Calculated properties

Calculations on Ni$_4$Sr$_2$GeP$_3$ [P$\bar{4}$m2, no. 115] with r²SCAN yield an energy above the hull (EAH) of 82 meV atom⁻¹, an E$_{coh}$ per atom of 4.35 eV atom⁻¹, a DOS(E$_F$) of 0.57 per eV per atom, an unenhanced Sommerfeld coefficient γ of 13.5 mJ/(mol K²) and a density of 6.07 g/cm3.

With r²SCAN, we obtain for Pt$_2$Ru$_3$W$_3$ [Pmmm, no. 47] an energy above the hull (EAH) of 71 meV atom⁻¹, an E$_{coh}$ per atom of 6.91 eV atom⁻¹, a DOS(E$_F$) of 0.60 per eV per atom, an unenhanced Sommerfeld coefficient γ of 11.36 mJ/(mol K²), a density of 17.62 g/cm3 and a DFT+SOC formation energy of -0.138 eV atom⁻¹.

Calculations on Pt$_3$RhSc$_3$ [R$\bar{3}$, no. 148] with r²SCAN yield an energy above the hull (EAH) of 16 meV atom⁻¹, an E$_{coh}$ per atom of 6.13 eV atom⁻¹, a DOS(E$_F$) of 0.47 per eV per atom, an unenhanced Sommerfeld coefficient γ of 7.77 mJ/(mol K²), a density of 11.39 g/cm3 and a DFT+SOC formation energy of -1.160 eV atom⁻¹.

Calculations on SnCo [P6$_3$/mmc, no. 194] with r²SCAN yield an energy above the hull (EAH) of 86 meV atom⁻¹, an E$_{coh}$ per atom of 3.91 eV atom⁻¹, a DOS(E$_F$) of 0.51 per eV per atom, an unenhanced Sommerfeld coefficient γ of 2.40 mJ/(mol K²), a density of 8.53 g/cm3 and a DFT+SOC formation energy of 0.088 eV atom⁻¹. In the lab, SnCo (P6/mmm) shows a formation enthalpy of -7 kcal/mol (298 K).

With r²SCAN, we obtain for Gd5Pt3 [P63/mcm] an energy above the hull (EAH) of 38 meV atom⁻¹, an E$_{coh}$ per atom of 5.62 eV atom⁻¹, a DOS(E$_F$) of 0.78 per eV per atom, an unenhanced Sommerfeld coefficient γ of 14.80 mJ/(mol K²), a density of 11.46 g/cm3 and a DFT+SOC formation energy of -0.963 eV atom⁻¹.

With r²SCAN, we obtain for Sn$_3$AlNi$_4$La$_2$ [P$\bar{4}$m2, no. 115] an energy above the hull (EAH) of 63 meV atom⁻¹, an E$_{coh}$ per atom of 4.56 eV atom⁻¹, a DOS(E$_F$) of 0.70 per eV per atom, an unenhanced Sommerfeld coefficient γ of 16.6 mJ/(mol K²), a density of 7.56 g/cm3 and a DFT+SOC formation energy of -0.573 eV atom⁻¹.

With r²SCAN, we obtain for Ca2MgZn4Ga3 [P-4m2] an energy above the hull (EAH) of 44 meV atom⁻¹, an E$_{coh}$ per atom of 2.38 eV atom⁻¹, a DOS(E$_F$) of 0.38 per eV per atom, an unenhanced Sommerfeld coefficient γ of 8.9 mJ/(mol K²) and a density of 4.90 g/cm3.

Calculations on GaScY$_2$O [P4/mmm, no. 123] with r²SCAN yield an energy above the hull (EAH) of 109 meV atom⁻¹, an E$_{coh}$ per atom of 5.15 eV atom⁻¹, a DOS(E$_F$) of 0.69 per eV per atom, an unenhanced Sommerfeld coefficient γ of 8.15 mJ/(mol K²) and a density of 5.32 g/cm3.

Calculations on Ga$_4$Ag$_3$MgLa$_2$ [P$\bar{4}$m2, no. 115] with r²SCAN yield an energy above the hull (EAH) of 104 meV atom⁻¹, an E$_{coh}$ per atom of 3.39 eV atom⁻¹, a DOS(E$_F$) of 0.49 per eV per atom, an unenhanced Sommerfeld coefficient γ of 11.6 mJ/(mol K²) and a density of 6.98 g/cm3.

Calculations on PtPd$_3$Si$_4$ [Pm, no. 6] with r²SCAN yield an energy above the hull (EAH) of 2 meV atom⁻¹, an E$_{coh}$ per atom of 5.14 eV atom⁻¹, a DOS(E$_F$) of 0.25 per eV per atom, an unenhanced Sommerfeld coefficient γ of 4.64 mJ/(mol K²), a density of 8.76 g/cm3 and a DFT+SOC formation energy of -0.555 eV atom⁻¹.

Calculations on ZnMg$_3$Ba [P6$_3$/mmc, no. 194] with r²SCAN yield an energy above the hull (EAH) of 102 meV atom⁻¹, an E$_{coh}$ per atom of 1.75 eV atom⁻¹, a DOS(E$_F$) of 0.68 per eV per atom, an unenhanced Sommerfeld coefficient γ of 8.00 mJ/(mol K²) and a density of 3.29 g/cm3.

With r²SCAN, we obtain for Zn$_5$Rh$_6$Mo [Cmmm, no. 65] an energy above the hull (EAH) of 0.0 meV atom⁻¹, an E$_{coh}$ per atom of 4.23 eV atom⁻¹, a DOS(E$_F$) of 0.35 per eV per atom, an unenhanced Sommerfeld coefficient γ of 9.8 mJ/(mol K²) and a density of 10.61 g/cm3.

With r²SCAN, we obtain for Y3CuIn5 [P-62m] an energy above the hull (EAH) of 5 meV atom⁻¹, an E$_{coh}$ per atom of 3.70 eV atom⁻¹, a DOS(E$_F$) of 0.40 per eV per atom, an unenhanced Sommerfeld coefficient γ of 8.46 mJ/(mol K²) and a density of 6.97 g/cm3.

Calculations on GaAu$_3$Sr$_3$ [C2/m, no. 12] with r²SCAN yield an energy above the hull (EAH) of 33 meV atom⁻¹, an E$_{coh}$ per atom of 3.39 eV atom⁻¹, a DOS(E$_F$) of 0.60 per eV per atom, an unenhanced Sommerfeld coefficient γ of 9.94 mJ/(mol K²), a density of 8.02 g/cm3 and a DFT+SOC formation energy of -0.755 eV atom⁻¹.

With r²SCAN, we obtain for NbZr$_4$C$_4$ [I4/m, no. 87] an energy above the hull (EAH) of 64 meV atom⁻¹, an E$_{coh}$ per atom of 7.48 eV atom⁻¹, a DOS(E$_F$) of 0.48 per eV per atom, an unenhanced Sommerfeld coefficient γ of 10.08 mJ/(mol K²) and a density of 6.62 g/cm3.

With r²SCAN, we obtain for GaZn$_6$Mg [Pmm2, no. 25] an energy above the hull (EAH) of 86 meV atom⁻¹, an E$_{coh}$ per atom of 1.65 eV atom⁻¹, a DOS(E$_F$) of 0.24 per eV per atom, an unenhanced Sommerfeld coefficient γ of 4.56 mJ/(mol K²) and a density of 6.30 g/cm3.

With r²SCAN, we obtain for PdPtAuSn [I-4m2] an energy above the hull (EAH) of 99 meV atom⁻¹, an E$_{coh}$ per atom of 4.41 eV atom⁻¹, a DOS(E$_F$) of 0.52 per eV per atom, an unenhanced Sommerfeld coefficient γ of 4.92 mJ/(mol K²), a density of 15.15 g/cm3 and a DFT+SOC formation energy of -0.279 eV atom⁻¹.

Calculations on Rh$_4$Y$_3$Ge$_4$ [Immm, no. 71] with r²SCAN yield an energy above the hull (EAH) of 40 meV atom⁻¹, an E$_{coh}$ per atom of 5.48 eV atom⁻¹, a DOS(E$_F$) of 0.48 per eV per atom, an unenhanced Sommerfeld coefficient γ of 12.5 mJ/(mol K²) and a density of 8.15 g/cm3.

Calculations on AuPd$_6$Fe$_2$ [C2/m, no. 12] with r²SCAN yield an energy above the hull (EAH) of 22 meV atom⁻¹, an E$_{coh}$ per atom of 4.28 eV atom⁻¹, a DOS(E$_F$) of 0.63 per eV per atom, an unenhanced Sommerfeld coefficient γ of 13.41 mJ/(mol K²), a density of 11.85 g/cm3 and a DFT+SOC formation energy of -0.137 eV atom⁻¹.

With r²SCAN, we obtain for Al$_7$CdBa$_2$ [P$\bar{4}$m2, no. 115] an energy above the hull (EAH) of 5 meV atom⁻¹, an E$_{coh}$ per atom of 3.31 eV atom⁻¹, a DOS(E$_F$) of 0.25 per eV per atom, an unenhanced Sommerfeld coefficient γ of 5.9 mJ/(mol K²) and a density of 3.97 g/cm3.

With r2SCAN+rVV10, we obtain for La2GaTe [P4/mmm] an energy above the hull (EAH) of 114 meV atom⁻¹, an E$_{coh}$ per atom of 4.67 eV atom⁻¹, a DOS(E$_F$) of 0.75 per eV per atom, an unenhanced Sommerfeld coefficient γ of 7.08 mJ/(mol K²), a density of 6.08 g/cm3 and a DFT+SOC formation energy of -1.173 eV atom⁻¹.

With r²SCAN, we obtain for β-brass (CuZn) [Pm-3m] an energy above the hull (EAH) of 2 meV atom⁻¹, an E$_{coh}$ per atom of 2.79 eV atom⁻¹, a DOS(E$_F$) of 0.23 per eV per atom, an unenhanced Sommerfeld coefficient γ of 1.10 mJ/(mol K²) and a density of 8.61 g/cm3. In the lab, it shows a density of 8.32 g/cm³ (zhanghengite, calculated from X-ray cell).

With r²SCAN, we obtain for IrRh$_3$La$_2$P$_4$ [P$\bar{4}$m2, no. 115] an energy above the hull (EAH) of 25 meV atom⁻¹, an E$_{coh}$ per atom of 5.68 eV atom⁻¹, a DOS(E$_F$) of 0.49 per eV per atom, an unenhanced Sommerfeld coefficient γ of 11.5 mJ/(mol K²), a density of 8.86 g/cm3 and a DFT+SOC formation energy of -1.195 eV atom⁻¹.

Calculations on Mg3MnRh4 [Pmmm] with r²SCAN yield an energy above the hull (EAH) of 2 meV atom⁻¹, an E$_{coh}$ per atom of 4.24 eV atom⁻¹, a DOS(E$_F$) of 0.50 per eV per atom, an unenhanced Sommerfeld coefficient γ of 9.52 mJ/(mol K²) and a density of 7.74 g/cm3.

With r2SCAN+rVV10, we obtain for AuY$_4$AsTe$_2$ [P2/m, no. 10] an energy above the hull (EAH) of 63 meV atom⁻¹, an E$_{coh}$ per atom of 5.13 eV atom⁻¹, a DOS(E$_F$) of 0.62 per eV per atom, an unenhanced Sommerfeld coefficient γ of 11.60 mJ/(mol K²), a density of 6.76 g/cm3 and a DFT+SOC formation energy of -1.483 eV atom⁻¹.

Calculations on Pd4Pt3Zn [C2/m] with r²SCAN yield an energy above the hull (EAH) of 32 meV atom⁻¹, an E$_{coh}$ per atom of 4.54 eV atom⁻¹, a DOS(E$_F$) of 1.33 per eV per atom, an unenhanced Sommerfeld coefficient γ of 25.04 mJ/(mol K²), a density of 15.03 g/cm3 and a DFT+SOC formation energy of -0.184 eV atom⁻¹.

With r²SCAN, we obtain for Sc2RuAu [P4/mmm] an energy above the hull (EAH) of 71 meV atom⁻¹, an E$_{coh}$ per atom of 5.17 eV atom⁻¹, a DOS(E$_F$) of 0.52 per eV per atom, an unenhanced Sommerfeld coefficient γ of 4.84 mJ/(mol K²), a density of 9.11 g/cm3 and a DFT+SOC formation energy of -0.747 eV atom⁻¹.

With r2SCAN+rVV10, we obtain for BiSn4Se5 [I4] an energy above the hull (EAH) of 85 meV atom⁻¹, an E$_{coh}$ per atom of 3.36 eV atom⁻¹, a DOS(E$_F$) of 0.30 per eV per atom, an unenhanced Sommerfeld coefficient γ of 7.0 mJ/(mol K²), a density of 6.54 g/cm3 and a DFT+SOC formation energy of -0.365 eV atom⁻¹.

With r²SCAN, we obtain for La3Pd8Ga3 [C2/m] an energy above the hull (EAH) of 17 meV atom⁻¹, an E$_{coh}$ per atom of 4.65 eV atom⁻¹, a DOS(E$_F$) of 0.40 per eV per atom, an unenhanced Sommerfeld coefficient γ of 13.2 mJ/(mol K²) and a density of 9.11 g/cm3.

With r2SCAN+rVV10, we obtain for GaLaBr [P$\bar{3}$m1, no. 164] an energy above the hull (EAH) of 0.0 meV atom⁻¹, an E$_{coh}$ per atom of 4.42 eV atom⁻¹, a DOS(E$_F$) of 0.13 per eV per atom, an unenhanced Sommerfeld coefficient γ of 0.93 mJ/(mol K²) and a density of 5.47 g/cm3.

Calculations on CeGeOSe2 [P21/m] with r²SCAN yield an energy above the hull (EAH) of 29 meV atom⁻¹, an E$_{coh}$ per atom of 4.95 eV atom⁻¹, a DOS(E$_F$) of 0.76 per eV per atom, an unenhanced Sommerfeld coefficient γ of 8.95 mJ/(mol K²) and a density of 6.24 g/cm3.

With r²SCAN, we obtain for CoMnP$_2$ [Pmn2$_1$, no. 31] an energy above the hull (EAH) of 69 meV atom⁻¹, an E$_{coh}$ per atom of 4.20 eV atom⁻¹, a DOS(E$_F$) of 0.62 per eV per atom, an unenhanced Sommerfeld coefficient γ of 5.80 mJ/(mol K²) and a density of 6.26 g/cm3.